Computed values

r2SCAN+U gives BaZnCo2F8 in P-1 an electron occupation of the 2p subshell per fluorine atom of 5.8 and a DOS-weighted average of E − E_VBM over occupied F 2p states of -3.53 eV.

r2SCAN predicts that cubic LaYInGa in #216 has an electron occupation of the 5s subshell per indium atom of 1.2, an occupied In 5s band centre relative to E_F of -5.62 eV, an electron occupation of the 5p subshell per indium atom of 2.0, an occupied In 5p band centre relative to E_F of -1.75 eV, an electron occupation of the 4s subshell per gallium atom of 1.3 and an occupied Ga 4s band centre relative to E_F of -6.04 eV.

r2SCAN gives tetragonal Mg9AgIn2 in #123 an electron occupation of the 4d subshell per silver atom of 9.9, an occupied Ag 4d band centre relative to E_F of -5.21 eV, an electron occupation of the 5s subshell per indium atom of 1.7, an occupied In 5s band centre relative to E_F of -5.62 eV, an electron occupation of the 5p subshell per indium atom of 3.6 and an occupied In 5p band centre relative to E_F of -2.51 eV.

r2SCAN predicts that orthorhombic La4Pd3Si in #25 has an electron occupation of the 5d subshell per lanthanum atom of 2.1, an occupied La 5d band centre relative to E_F of -2.11 eV, an electron occupation of the 4f subshell per lanthanum atom of 0.2, an occupied La 4f band centre relative to E_F of -1.93 eV, an electron occupation of the 4d subshell per palladium atom of 9.2 and an occupied Pd 4d band centre relative to E_F of -3.43 eV.